With r²SCAN, we obtain for Cu₃GeO₄ in Pmn2₁ a volume of the conventional unit cell (16 atoms) of 184.3 Å³. With r²SCAN, we obtain for BaGa₂Al₂Se₇ in Pmn2₁ a unit cell volume of 641.0 Å³ and a number of atoms in the cell of 24. With revTPSS, we obtain for VPd in P4/mmm a volume of the conventional unit cell (2 atoms) of 27.37 Å³. With GGA-PBEsol, we obtain for LiMoC2 in R-3m a unit cell volume (hexagonal axes) of 124.1 Å³ and a number of formula units Z of 3. Calculations on ErMn6Sn6 in P6/mmm with GGA-PBE yield a unit cell volume of 230.2 Å³ and a number of atoms in the cell of 13. Calculations on VTi₂SiC₄ in P3m1 with OFR2 yield a unit cell volume of 95.26 Å³ and a number of formula units Z of 1. Calculations on C₆H₁₀FNO₄ in P-1 with r2SCAN+rVV10 yield a cell volume V of 377.1 Å³ and a number of atoms in the cell of 44. Calculations on PdAu₅ in C2/m with EAM (force field) yield a cell volume of 199.2 Å³, a number of atoms in the cell of 12 and a volume per atom of 16.60 Å³. With GGA-PBEsol, we obtain for MoNi₃ in Pmmn a unit cell volume (Z = 2) of 91.45 Å³. Calculations on YRuRhAs₂ in I-4m2 with GGA-PBEsol yield a cell volume V (10 atoms) of 170.3 Å³. With BEEF-vdW, we obtain for Ta₃Pd₂ in I4/mmm a unit cell volume (10 atoms) of 171.7 Å³. Calculations on ordered In₀.₅Al₀.₅P in P-4m2 with GFN1-xTB (tight binding) yield a unit cell volume of 95.00 Å³, a number of atoms in the cell of 4 and a volume per atom of 23.75 Å³. Calculations on CdBeSi2O6 in C222 with r²SCAN yield a unit cell volume (20 atoms) of 254.8 Å³. Calculations on V5Se2 in I4/mmm with r2SCAN+D3(BJ) yield a conventional cell volume (Z = 2) of 212.2 Å³ and a volume per atom of 15.16 Å³. With MS2, we obtain for Cd2LiGe in F-43m a volume of the conventional unit cell of 301.8 Å³ and a number of atoms in the cell of 16. Calculations on fluorite-type stannic oxide with GGA-PBE yield a conventional cell volume of 134.9 Å³ and a number of atoms in the cell of 12. Calculations on orthorhombic trichromium dicarbide with MACE-MPA-0 (a learned potential that was trained on PBE), at its own relaxed structure and not DFT's yield a volume of the conventional unit cell (Z = 4) of 171.2 Å³ and a volume per atom of 8.560 Å³. With r2SCAN+U, we obtain for MoTcO₅ in Pnma a unit cell volume (28 atoms) of 416.4 Å³. Calculations on BaSrP2O7 in Pnma with r²SCAN yield a unit cell volume (Z = 4) of 682.0 Å³. With PET-OMAD-S (machine-learned potential), we obtain for ScAg₂Ga in P4/mmm a unit cell volume of 72.01 Å³, a number of atoms in the cell of 4 and a volume per atom of 18.00 Å³. With r2SCAN+U, we obtain for LiMoO₃ in Cc a unit cell volume (Z = 4) of 204.4 Å³. With r²SCAN, we obtain for Li4SrTe2Br2 in P4/mmm a conventional cell volume (Z = 1) of 267.2 Å³. With r²SCAN, we obtain for Cd₆S₅Se in P3m1 a unit cell volume of 311.3 Å³, a number of atoms in the cell of 12 and a volume per atom of 25.94 Å³. Calculations on Fe₂GaP in P2₁ with GGA-PBE yield a conventional cell volume of 95.13 Å³, a number of formula units Z of 2 and a volume per atom of 11.89 Å³. With GGA-PBE, we obtain for Li3Sn in Fm-3m a unit cell volume of 284.2 Å³, a number of formula units Z of 4 and a volume per atom of 17.76 Å³. With r²SCAN, we obtain for AgBaF₄ in I4/mcm a cell volume V of 424.1 Å³ and a number of formula units Z of 4. With OFR2, we obtain for Mg₂Rh in C2/m a cell volume (Z = 2) of 99.45 Å³. Calculations on Y5SbP4 in Immm with r2SCAN+SOC yield a unit cell volume of 485.9 Å³, a number of formula units Z of 2 and a volume per atom of 24.29 Å³. Calculations on YScInN₃ in C2/m with GGA-PBEsol yield a unit-cell volume (24 atoms) of 305.4 Å³. With r²SCAN, we obtain for Sr₂BeSi₂O₇ in P-42₁m a unit cell volume (24 atoms) of 300.2 Å³. With r2SCAN+rVV10, we obtain for magnesium metastannate in Pnma a cell volume of 217.8 Å³ and a number of atoms in the cell of 20. Calculations on ordered Mg₀.₂₅Cd₀.₅Zn₀.₂₅Se in P1 with r²SCAN yield a volume of the unit cell of 425.1 Å³, a number of atoms in the cell of 16 and a volume per atom of 26.57 Å³.